Task: estimate the DD-PBE0 result for rhombohedral Cd3HgSe4 (No. 160).
Answer: theoretical band gap 0.7 eV

Task: estimate the r2SCAN with HSE06 band edges result for lithium incorporated on the calcium sublattice in hexagonal Ca2CuZn2P3 (No. 194) (in the growth that favours it most).
Answer: formation energy with Fermi level in mid gap -0.18 eV

Task: estimate the r2SCAN+rVV10 result for ZrTeS (C2/m).
Answer: reflectance (450 nm) 29 %, reflectance (550 nm) 42 %, reflectance (633 nm) 46 % and reflectance (650 nm) 46 %

Task: estimate the DFT-r2SCAN result for La4GeBi (C2/c).
Answer: electrons per atom (filled shells, Ge 4p) 2.7, band centre from the Fermi level (filled shells, Ge 4p) -2.02 eV, electrons per atom (filled shells, Bi 6s) 1.6, band centre from the Fermi level (filled shells, Bi 6s) -10.92 eV, electrons per atom (filled shells, Bi 6p) 3.6 and band centre from the Fermi level (filled shells, Bi 6p) -2.58 eV

Task: estimate the r2SCAN+rVV10 result for triclinic C6H9F6NdO9 (No. 2) (remark: 4f levels left out).
Answer: energy above hull 231 meV/atom and density 2.53 g/cm³

Q: What does DFT-r2SCAN give for tetragonal CaPd6Bi (No. 123)?
A: The colour CIELAB (L*) is 81, the colour CIELAB (a*) is 0.00, the colour CIELAB (b*) is 3 and the colour CIELAB (C*) is 3.

Q: What does DFT-r2SCAN give for rhombohedral SrPdPt2Ga4 (No. 166)?
A: The permittivity at 633 nm (ε1) is -6.8 and the permittivity at 633 nm (ε2) is 12.

Q: What does DFT-HSE06 give for tetragonal FePt9In2 (No. 123)?
A: The theoretical band gap is 0.0 eV.

Task: estimate the DFT-r2SCAN result for the orthorhombic Cu2O(021) surface (No. 63) (terminated by half a layer of Cu, with Cu and O beneath).
Answer: outer atoms move out from slab middle (Cu) -2.88 Å

Q: What does DFT (LDA) give for a neutral nitrogen vacancy (site 2 of 7) in monoclinic Ga4Al4N7P (No. 8) (32-atom cell, from the pure elements) (remark: doubtful: it includes the strain energy of another functional's geometry)?
A: The formation energy is 4.4 eV.

Q: What does DFT-r2SCAN give for ZrTa2Co9 (R-3m)?
A: The sizes of spin moments (with spin-orbit coupling, Zr) is 0.38 μB, the sizes of spin moments (with spin-orbit coupling, Co) is 1.66 μB and the net spin moment (with spin-orbit coupling) is 13.13 μB per formula unit.

Q: What does DFT-r2SCAN give for monoclinic Ag5Cu2F12 (No. 12)?
A: The formation energy is -1.4 eV/atom.

Task: estimate the DFT-r2SCAN result for tetragonal PdCuAs (No. 107).
Answer: unscreened plasma energy of free electrons 6.73 eV, least unscreened plasma energy over polarisations 6.34 eV, lowest plasmon 17.32 eV, plasmonic quality −ε1/ε2 at 633 nm 0.04, sunlight absorbed by an opaque piece 37 % and daylight through a 10 nm film 24 %

Q: What does DFT-r2SCAN give for Zr4Rh3Ir (I4/mmm)?
A: The reflectance (450 nm) is 36 %, the reflectance (550 nm) is 38 %, the reflectance (633 nm) is 51 % and the reflectance (650 nm) is 53 %.

Q: What does DFT-HSE06 give for monoclinic Mg3ZnSeTe3 (No. 6)?
A: The formation energy is -1.0 eV/atom.

Q: What does DFT-r2SCAN give for rhombohedral CdGa4As4Se (No. 160)?
A: The largest shear thickness coupling k2 is 0.3 %, the largest clamped film e31f is 0.15 C/m² and the largest harvesting figure is 0.2 GPa.